Simulation summary

We ran rev-vdW-DF2 on Bi2SnTe4 [R-3m, no. 166] and found that its total spin moment per formula unit is 0.00 μB.
When ScPt6Sn [Fm-3m, no. 225] is calculated with r2SCAN, the magnetic moment per formula unit is 0.00 μB.
We ran HSE06 on L12 PuPd3 (remark: not the ground state) and found that its net moment is 0.00 μB/formula unit.
When LaSc3Nb4(PO4)8(SO4)4 [P1] is calculated with r2SCANh, the total spin moment per formula unit is 0.00 μB.
We ran r2SCAN on Gd(CN2)Cl [P2_1/m, no. 11] and found that its net moment is 0.00 μB/formula unit.
When Ta2MnSi6 [C222] is calculated with PBE, the total magnetic moment is 0.9 μB/formula unit.
We ran r2SCAN on KTi3C2O2 [R-3m, no. 166] and found that its total spin moment is 0.00 μB per formula unit.
When Fe2O2F [C2/c, no. 15] is calculated with r2SCAN+rVV10, the net moment per formula unit is 0.00 μB.
When MoSi2-type Hf2Cu is calculated with r2SCAN, the net magnetic moment per formula unit is 0.00 μB.
When Sr2YV3O9 [P1, no. 1] is calculated with PBE+U (remark: another spin order may be lower), the magnetic moment is 2.00 μB per formula unit.
When IrPd6Ge [Fm-3m, no. 225] is calculated with r2SCAN, the total spin moment is 0.00 μB/formula unit.
When Cu2CdSnSeS3 [Cm] is calculated with HSEsol, the magnetic moment per formula unit is 0.00 μB.
When BaSrHf2O6 [Cmcm] is calculated with r2SCAN, the net magnetic moment is 0.00 μB/formula unit.
When HfZrAsBr2 [P3m1, no. 156] is calculated with r2SCAN+rVV10, the magnetic moment per formula unit is 0.00 μB.
When Sr3IrO6 [R-3] is calculated with r2SCAN, the net moment is 0.00 μB/formula unit.
We ran r2SCAN+U on Fe2F7 [Imma, no. 74] and found that its magnetic moment per formula unit is 1.00 μB.